DFT results

Ca₂Pt₂O₇ (#227) | r²SCAN | ΔE_hull 39 meV/atom | crystal binding energy relative to isolated atoms 4.81 eV/atom | total density of states (TDOS) at EF 0.49 per eV per atom | unenhanced Sommerfeld coefficient γ 12.8 mJ/(mol K²) | density 7.25 g/cm3 | ΔEf with SOC -1.620 eV/atom
Au₆GaGe₂ (#12) | r²SCAN | ΔE_hull 104 meV/atom | crystal binding energy relative to isolated atoms 3.41 eV/atom | total density of states (TDOS) at EF 0.37 per eV per atom | unenhanced Sommerfeld coefficient γ 7.74 mJ/(mol K²) | density 13.06 g/cm3 | ΔEf with SOC 0.046 eV/atom
CrRu₆Ga₅ (#71) | r²SCAN | ΔE_hull 0.0 meV/atom | crystal binding energy relative to isolated atoms 4.92 eV/atom | total density of states (TDOS) at EF 0.74 per eV per atom | unenhanced Sommerfeld coefficient γ 20.9 mJ/(mol K²) | density 10.34 g/cm3
La₂RuGa₁₂ (#125) | r²SCAN | ΔE_hull 32 meV/atom | crystal binding energy relative to isolated atoms 3.67 eV/atom | total density of states (TDOS) at EF 0.27 per eV per atom | unenhanced Sommerfeld coefficient γ 9.4 mJ/(mol K²) | density 6.87 g/cm3
FeCo₃Ge (#63) | r²SCAN | ΔE_hull 37 meV/atom | crystal binding energy relative to isolated atoms 4.67 eV/atom | total density of states (TDOS) at EF 0.52 per eV per atom | unenhanced Sommerfeld coefficient γ 6.10 mJ/(mol K²) | density 8.85 g/cm3
BaZn₂In₂ (#139) | r²SCAN | ΔE_hull 35 meV/atom | crystal binding energy relative to isolated atoms 2.37 eV/atom | total density of states (TDOS) at EF 0.43 per eV per atom | unenhanced Sommerfeld coefficient γ 5.00 mJ/(mol K²) | density 6.56 g/cm3
Mg₁₄MnAl (#38) | r²SCAN | ΔE_hull 65 meV/atom | crystal binding energy relative to isolated atoms 1.90 eV/atom | total density of states (TDOS) at EF 0.40 per eV per atom | unenhanced Sommerfeld coefficient γ 15.2 mJ/(mol K²) | density 2.04 g/cm3
Nb₄AgGaC₂ (#187) | r²SCAN | ΔE_hull 106 meV/atom | crystal binding energy relative to isolated atoms 6.27 eV/atom | total density of states (TDOS) at EF 0.46 per eV per atom | unenhanced Sommerfeld coefficient γ 8.64 mJ/(mol K²) | density 8.02 g/cm3
Gd₂CoSn₄ (#38) | r²SCAN | ΔE_hull 35 meV/atom | crystal binding energy relative to isolated atoms 4.18 eV/atom | total density of states (TDOS) at EF 0.45 per eV per atom | unenhanced Sommerfeld coefficient γ 7.49 mJ/(mol K²) | density 8.34 g/cm3 | ΔEf with SOC -0.496 eV/atom
Ba₄RhBi (#15) | r²SCAN | ΔE_hull 97 meV/atom | crystal binding energy relative to isolated atoms 3.20 eV/atom | total density of states (TDOS) at EF 0.65 per eV per atom | unenhanced Sommerfeld coefficient γ 9.18 mJ/(mol K²) | density 5.57 g/cm3 | ΔEf with SOC -0.548 eV/atom
BaAuZn₂ (#160) | r²SCAN | ΔE_hull 53 meV/atom | crystal binding energy relative to isolated atoms 2.54 eV/atom | total density of states (TDOS) at EF 0.49 per eV per atom | unenhanced Sommerfeld coefficient γ 4.64 mJ/(mol K²) | density 7.63 g/cm3 | ΔEf with SOC -0.448 eV/atom
Ni₂Pd₃Pt₂ (#12) | r²SCAN | ΔE_hull 35 meV/atom | crystal binding energy relative to isolated atoms 4.76 eV/atom | total density of states (TDOS) at EF 0.81 per eV per atom | unenhanced Sommerfeld coefficient γ 13.44 mJ/(mol K²) | density 13.95 g/cm3 | ΔEf with SOC -0.041 eV/atom
CaCu8Zn4 (I4/mmm) | r²SCAN | ΔE_hull 45 meV/atom | crystal binding energy relative to isolated atoms 3.10 eV/atom | total density of states (TDOS) at EF 0.34 per eV per atom | unenhanced Sommerfeld coefficient γ 10.4 mJ/(mol K²) | density 7.58 g/cm3
La₂AgAu₄Si₃ (#115) | r²SCAN | ΔE_hull 48 meV/atom | crystal binding energy relative to isolated atoms 4.46 eV/atom | total density of states (TDOS) at EF 0.47 per eV per atom | unenhanced Sommerfeld coefficient γ 11.1 mJ/(mol K²) | density 10.26 g/cm3 | ΔEf with SOC -0.643 eV/atom
4H-niobium(IV) selenide (NbSe2) | r2SCAN+rVV10 | ΔE_hull 25 meV/atom | crystal binding energy relative to isolated atoms 5.04 eV/atom | total density of states (TDOS) at EF 0.56 per eV per atom | unenhanced Sommerfeld coefficient γ 3.99 mJ/(mol K²) | density 6.20 g/cm3; vs measured: density 6.28 g/cm³ (layered hexagonal); NbSe2 (P63/mmc): Sommerfeld coefficient 20.49 mJ/(mol K²)
Au₆Sn₂Bi (#15) | r²SCAN | ΔE_hull 62 meV/atom | crystal binding energy relative to isolated atoms 3.26 eV/atom | total density of states (TDOS) at EF 0.34 per eV per atom | unenhanced Sommerfeld coefficient γ 7.20 mJ/(mol K²) | density 13.63 g/cm3 | ΔEf with SOC 0.020 eV/atom
Pd2AuBi (P4/mmm) | r²SCAN | ΔE_hull 55 meV/atom | crystal binding energy relative to isolated atoms 3.64 eV/atom | total density of states (TDOS) at EF 0.32 per eV per atom | unenhanced Sommerfeld coefficient γ 3.04 mJ/(mol K²) | density 13.95 g/cm3 | ΔEf with SOC -0.105 eV/atom
Y₆Pt₁₃Ga₄ (#229) | r²SCAN | ΔE_hull 0.0 meV/atom | crystal binding energy relative to isolated atoms 5.95 eV/atom | total density of states (TDOS) at EF 0.27 per eV per atom | unenhanced Sommerfeld coefficient γ 14.7 mJ/(mol K²) | density 12.98 g/cm3 | ΔEf with SOC -1.145 eV/atom
Zr₅Rh₄Pd (#123) | r²SCAN | ΔE_hull 77 meV/atom | crystal binding energy relative to isolated atoms 6.19 eV/atom | total density of states (TDOS) at EF 0.84 per eV per atom | unenhanced Sommerfeld coefficient γ 19.7 mJ/(mol K²) | density 9.06 g/cm3
Y₂Ir₂In (#71) | r²SCAN | ΔE_hull 0.0 meV/atom | crystal binding energy relative to isolated atoms 5.83 eV/atom | total density of states (TDOS) at EF 0.67 per eV per atom | unenhanced Sommerfeld coefficient γ 7.90 mJ/(mol K²) | density 10.46 g/cm3 | ΔEf with SOC -0.840 eV/atom
Ca₂La₂Rh (#123) | r²SCAN | ΔE_hull 40 meV/atom | crystal binding energy relative to isolated atoms 3.82 eV/atom | total density of states (TDOS) at EF 0.86 per eV per atom | unenhanced Sommerfeld coefficient γ 10.10 mJ/(mol K²) | density 4.16 g/cm3
Au₃Sn₂Sb (#15) | r²SCAN | ΔE_hull 50 meV/atom | crystal binding energy relative to isolated atoms 3.27 eV/atom | total density of states (TDOS) at EF 0.39 per eV per atom | unenhanced Sommerfeld coefficient γ 5.46 mJ/(mol K²) | density 10.4 g/cm3 | ΔEf with SOC -0.060 eV/atom
Mg₂GaGe (#11) | r²SCAN | ΔE_hull 80 meV/atom | crystal binding energy relative to isolated atoms 2.72 eV/atom | total density of states (TDOS) at EF 0.19 per eV per atom | unenhanced Sommerfeld coefficient γ 1.76 mJ/(mol K²) | density 4.02 g/cm3
Y₄CoAu₃ (#123) | r²SCAN | ΔE_hull 46 meV/atom | crystal binding energy relative to isolated atoms 4.65 eV/atom | total density of states (TDOS) at EF 0.55 per eV per atom | unenhanced Sommerfeld coefficient γ 10.32 mJ/(mol K²) | density 9.38 g/cm3 | ΔEf with SOC -0.734 eV/atom